Calculated properties

| Crystal | Space group | System | Functional | Energy of hydrogen adsorption with the Heyd–Scuseria–Ernzerhof (HSE06) functional [eV] |
|---|---|---|---|---|
| CdBaO2 | #62 | (0 1 1) surface | the study of adsorption in HSE06 (starting from r²SCAN's structures) | -0.48 |